| Compound | Space group | Theory | Result |
|---|---|---|---|
| Cs2PbBrI3 | No. 71 | r2SCAN meta-GGA | cell volume (14 atoms) 723.6 Å³ |
| D022 TaAl3 | I4/mmm | DFT (PBEsol) | volume of the conventional unit cell (8 atoms) 124.8 Å³ |
| Zr2AuNiCu2In2 | No. 115 | HSE06 hybrid DFT | cell volume (Z = 1) 135.5 Å³; volume per atom 16.93 Å³ |
| KTaO3 | No. 99 | DFT (PBEsol) | volume of the unit cell 63.29 Å³; number of atoms in the cell 5 |
| GeAs | I4mm | r2SCAN meta-GGA | unit-cell volume (4 atoms) 81.56 Å³ |
| PdIr7Si4 | No. 121 | HSE06 hybrid DFT | volume of the unit cell 350.6 Å³; number of formula units Z 2 |
| In2Al4P5As | No. 156 | PET-OMAD-S (machine-learned potential) | unit cell volume (Z = 1) 269.2 Å³ |
| TlBaFe2Cl8 | No. 12 | r2SCAN+U+rVV10 | unit cell volume 708.2 Å³; number of atoms in the cell 24 |
| K10O3I4 | No. 139 | r2SCAN meta-GGA | unit cell volume 1081 Å³; number of atoms in the cell 34 |
| Hg4SnGeSe8 | No. 5 | DFT (PBE) | volume of the conventional unit cell 816.7 Å³; number of formula units Z 2 |
| ordered Cs1.5Na1.5P | No. 166 | PBEsol+D3 | cell volume V (hexagonal axes, 24 atoms) 860.8 Å³; volume per atom 35.87 Å³ |
| MgCuSn | F-43m | r2SCAN meta-GGA | volume of the unit cell (Z = 4) 235.4 Å³ |
| BiSc7S5 | No. 63 | r2SCAN+rVV10 | unit-cell volume (52 atoms) 994.8 Å³ |
| CaH3IO6 | No. 146 | r2SCAN+rVV10 | unit cell volume (hexagonal axes, Z = 3) 376.2 Å³ |
| SnPb5O8 | P2/m | r2SCAN meta-GGA | unit cell volume 230.7 Å³; number of formula units Z 1 |
| RhNiSi3Ge | No. 10 | PET-OMat-S (machine-learned potential) | unit cell volume 178.6 Å³; number of formula units Z 2 |